According to DFT-HSE06, a N-on-O substitution in rutile GeO2 has a transition level above valence band (0/-1) of 2.26 eV and a transition level below conduction band (0/-1) of 1.49 eV.

According to r²SCAN with HSE06 band edges, a Sn-on-Bi substitution in tetragonal zircon BiVO4 (space group No. 141) has a transition level above valence band (+1/-1) of 2.30 eV and a transition level below conduction band (+1/-1) of 1.44 eV.

At the DFT-HSE06 level, an O-on-Sb substitution in wurtzite AlSb (remark: further charges may be stable) shows a transition level above valence band (+1/-1) of 0.71 eV and a transition level below conduction band (+1/-1) of 0.93 eV.

At the DFT-HSE06 level, a N-on-Se substitution in ZnBe2Se3 (space group No. 9) (Wyckoff site 4a, x = 0.13, y = 0.26, z = 0.87) shows a transition level above valence band (0/-1) of 0.10 eV and a transition level below conduction band (0/-1) of 3.43 eV.

According to DFT-HSE06, Se vacancy in Ag2MgSiSe3S (space group Cm) (site 2a at 0.66 0 0.25) has a transition level above valence band (+2/0) of 0.52 eV, a transition level below conduction band (+2/0) of 1.38 eV, a transition level above valence band (0/-1) of 1.58 eV and a transition level below conduction band (0/-1) of 0.32 eV.

According to r²SCAN with HSE06 band edges, a Cl-on-O substitution in Mg4Nb2O9 (space group No. 165) (on the 12g position, fractional coordinates 0.03, 0.35, 0.92) has a transition level above valence band (+1/0) of 4.19 eV and a transition level above valence band (0/-1) of 4.55 eV.

At the DFT-HSE06 level, interstitial Hf in Ca2HfO4 (space group Pbam) (remark: further charges may be stable) shows a transition level above valence band (+1/0) of 5.13 eV and a transition level below conduction band (+1/0) of 0.34 eV.

At the DFT-HSE06 level, a Cl-on-Se substitution in Rb3GePSe7 (space group No. 2) (Wyckoff position 2i (0.47, 0.48, 0.7)) (remark: further charges may be stable) shows a transition level above valence band (+1/-1) of 1.23 eV and a transition level below conduction band (+1/-1) of 1.27 eV.